Simulation summary

HgZn2Te3 (Imm2) by QSGW with the vertex → fundamental gap from vertex-corrected quasiparticle self-consistent GW 1.67 eV, vertex-corrected QSGW direct band gap 1.67 eV
half-Heusler TiPtGe by QSGW with the vertex → fundamental gap from vertex-corrected quasiparticle self-consistent GW 1.14 eV, vertex-corrected QSGW direct band gap 1.96 eV